Simulation summary

CaLaPtCu (P3m1) by optPBE-vdW -> volume of the unit cell 103.2 Å³, number of atoms in the cell 4
TbSeVO6 (P-31c) by PBE+U -> volume of the unit cell (Z = 2) 223.9 Å³
HoIn3 (Pm-3m) by r2SCAN -> volume of the unit cell 96.64 Å³, number of formula units Z 1, volume per atom 24.16 Å³
YAlSn2 (P4/mmm) by PBEsol -> volume of the unit cell (4 atoms) 92.00 Å³
β-WB (Cmcm) by r2SCAN -> volume of the unit cell (8 atoms) 82.80 Å³
Zr2MoCu (P4/mmm) by MACE-MPA-0 (machine-learned potential) -> volume of the unit cell 72.73 Å³, number of atoms in the cell 4, volume per atom 18.18 Å³
Rb4SSe (P4/mmm) by MS-B86bl -> volume of the unit cell 265.5 Å³, number of formula units Z 1
Ni2Mo3O8 (P63mc) by r2SCAN -> volume of the unit cell (26 atoms) 281.3 Å³
BaSr2Ge3O9 (P4/mmm) by r2SCAN -> volume of the unit cell (15 atoms) 170.7 Å³, volume per atom 11.38 Å³
Nb2Zr2TiN5 (R-3m) by PBEsol -> volume of the unit cell (hexagonal axes) 322.3 Å³, number of formula units Z 3, volume per atom 10.74 Å³
CdZn3Se3Te (P3m1) by r2SCAN -> volume of the unit cell 205.4 Å³, number of formula units Z 1
Hf3IrAl3Si2 (P-62m) by r2SCAN -> volume of the unit cell (9 atoms) 148.0 Å³